Simulation summary

| Formula | Symmetry | Case | Functional | Remark | Energy of H2's fragments side by side in r2SCAN [eV] |
|---|---|---|---|---|---|
| PbPdO2 | Imma | (100) surface | r²SCAN | on (100), next to O and Pb | 0.14 |